MoRuNiAl (P4mm) | SCAN | ab-plane ρ × λ 7.130 10⁻¹⁶ Ω m² | ρλ along the c-axis 16.94 10⁻¹⁶ Ω m²